{"formula": "TiNbAl", "sg": "Pnma", "xc": "r2SCAN meta-GGA", "avg. Im ε_inter for λ from 800 to 2500 nm": 42}